DFT results

Crystal & Symmetry & System & Method & Remark & Result \\
\hline
monoclinic Ca$_2$Pt$_2$Ge & #15 & - & r²SCAN+DMFT at 600 K with a fixed double counting, paramagnetic & - & gap in the paramagnetic DMFT spectral function 0.0 eV; mass enhancement m*/m from DFT+DMFT 1.01; Sommerfeld coefficient γ per formula unit from DMFT 4.8 mJ/(mol K²); largest single-axis instantaneous local moment from dynamical mean-field theory 0.77 μB; largest long-lived local moment along one axis in paramagnetic DMFT 0.00 μB \\
monoclinic YAs$_3$S$_6$ & #11 & - & r²SCAN+rVV10 & - & EFG tensor eigenvalue V$_{zz}$ for Y -1.45 ×10²¹ V/m²; quadrupole asymmetry parameter for yttrium 0.77 \\
tetragonal FePt$_4$ & #87 & - & r2SCAN & - & compression modulus 247 GPa \\
monoclinic Nb$_9$MoO$_{25}$ & #5 & - & r²SCAN+U & - & one-dimensional r.m.s. amplitude of vibration of niobium atoms at 0 K 0.033 Å; one-dimensional r.m.s. amplitude of vibration of molybdenum atoms at 0 K 0.034 Å; one-dimensional r.m.s. amplitude of vibration of oxygen atoms at 0 K 0.061 Å \\
cubic ordered Mg$_{0.25}$Zn$_{0.75}$Se & #215 & - & evGW@r²SCAN & - & computed minimum vertical band gap 3.168 eV \\
monoclinic NbVSb$_4$ & #8 & (010)-oriented surface, 5.4 Å thick film & r2SCAN & - & surface energy γ 1.16 J/m2 \\
monoclinic TiTaS$_2$Se$_2$ & #12 & - & HSE06+D3(BJ) & - & computed bandgap energy 0.00 eV \\
Fm-3m ZrN(100) on Pbam Ca2SnO4(101) & - & - & r²SCAN+rVV10 & - & d$_{min}$ (film–substrate) 1.89 Å; dipole-induced potential shift at the interface -0.540 eV \\
amorphous Si$_{0.62}$Ba$_{0.38}$O$_{1.62}$ & - & - & r²SCAN+rVV10 & a learned potential made the glass & harmonic lattice specific heat C$_V$ at 100 K 0.217 J/g·K; harmonic lattice specific heat C$_V$ at 150 K 0.301 J/g·K; harmonic lattice specific heat C$_V$ at 200 K 0.367 J/g·K; harmonic lattice specific heat C$_V$ at 250 K 0.420 J/g·K; harmonic lattice specific heat C$_V$ at 300 K 0.463 J/g·K; harmonic lattice specific heat C$_V$ at 400 K 0.528 J/g·K \\
monoclinic K$_2$Ni(CO$_3$)$_2$·4H$_2$O & #14 & - & r²SCAN+U+rVV10 & - & stiffness matrix element C$_{46}$ -1.1 GPa \\
orthorhombic Ca$_3$Ti$_2$O$_7$ & #63 & - & Meep, on r²SCAN with the gap of HSE06 & - & wire-grid polarisation extinction ratio for 193 nm light 26.9 dB; wire-grid polarizer transmittance at 193 nm 29 % \\
cubic ScTiCoRu & #216 & - & r2SCAN & - & reflection dip wavelength λ$_{dip}$ 700 nm; reflectance at the dip 50 % \\
ScNbZn6 & P4/mmm & - & r2SCAN & - & cell volume per atom 15.6 Å3/atom \\
amorphous Sb37Ga17Te40Se6 & - & - & r²SCAN+rVV10 & a learned potential made the glass & harmonic lattice specific heat C$_V$ at 100 K 0.176 J/g·K; harmonic lattice specific heat C$_V$ at 150 K 0.198 J/g·K; harmonic lattice specific heat C$_V$ at 200 K 0.208 J/g·K; harmonic lattice specific heat C$_V$ at 250 K 0.212 J/g·K; harmonic lattice specific heat C$_V$ at 300 K 0.215 J/g·K; harmonic lattice specific heat C$_V$ at 400 K 0.218 J/g·K \\
NaCd2InSe3S & Cm & - & r2SCAN & - & cell volume per atom 28.7 Å3/atom \\
orthorhombic Pb$_2$InGaTe$_5$ & #33 & - & r²SCAN+rVV10 & - & ΔE$_f$ -0.41 eV atom⁻¹ \\